When calcium rhodium arsenide (CaRhAs₂) (space group Cmcm) is calculated with r2SCAN meta-GGA, the optical absorption per unit volume of a small spherical particle in water between 400 and 700 nm is 21 μm²/μm³ and the optical absorption per unit volume of a small spherical particle in water between 700 and 1350 nm is 8.4 μm²/μm³.